First-principles data

According to DFT-r2SCAN, FeSi-type RhSi has an elastic constant (C11) of 360 GPa, an elastic constant (C12) of 189 GPa and an elastic constant (C44) of 103 GPa. At the DFT-r2SCAN level, MgNi₆Al₅ (space group Immm, no. 71) shows an elastic constant (C11) of 299 GPa, an elastic constant (C12) of 135 GPa, an elastic constant (C13) of 50.1 GPa, an elastic constant (C22) of 208 GPa, an elastic constant (C23) of 137 GPa and an elastic constant (C33) of 292 GPa. According to DFT-r2SCAN, ZrCoRhIn (space group F4̄3m, no. 216) has an elastic constant (C11) of 232 GPa, an elastic constant (C12) of 124 GPa and an elastic constant (C44) of 88.8 GPa. At the r²SCAN+rVV10 level, HgUO₄ (space group Cmmm, no. 65) shows an elastic constant (C11) of 277 GPa, an elastic constant (C12) of 37.7 GPa, an elastic constant (C13) of 128 GPa, an elastic constant (C22) of 81.2 GPa, an elastic constant (C23) of 19.3 GPa and an elastic constant (C33) of 224 GPa. At the DFT-r2SCAN level, BaIrGa2 (space group P63/mmc) shows an elastic constant (C11) of 143 GPa, an elastic constant (C12) of 84.9 GPa, an elastic constant (C13) of 34.0 GPa, an elastic constant (C33) of 107 GPa and an elastic constant (C44) of 25.8 GPa. According to r²SCAN+rVV10, BaPdS₂ (space group Cmcm, no. 63) has an elastic constant (C11) of 87.9 GPa, an elastic constant (C12) of 34.2 GPa, an elastic constant (C13) of 24.0 GPa, an elastic constant (C22) of 94.2 GPa, an elastic constant (C23) of 27.1 GPa and an elastic constant (C33) of 87.2 GPa. According to r²SCAN+rVV10, MgIn₂S₄ (space group P1̄, no. 2) has an elastic constant (C44) of 12.3 GPa, an elastic constant (C55) of 12.2 GPa, an elastic constant (C66) of 26.0 GPa, an elastic constant (C14) of 0.0 GPa, an elastic constant (C15) of 3.4 GPa and an elastic constant (C16) of -0.2 GPa. At the DFT-r2SCAN level, V₅C₂ (space group C2/c, no. 15) shows an elastic constant (C11) of 498 GPa, an elastic constant (C12) of 162 GPa, an elastic constant (C13) of 150 GPa, an elastic constant (C22) of 421 GPa, an elastic constant (C23) of 181 GPa and an elastic constant (C33) of 474 GPa.